According to DFT-HSE06, Ga2Sc3InN6 (P1) has an excess enthalpy over a mechanical mixture of Imm2 GaIn₂N₃ and Imm2 GaSc₂N₃ of -4.195 meV per atom.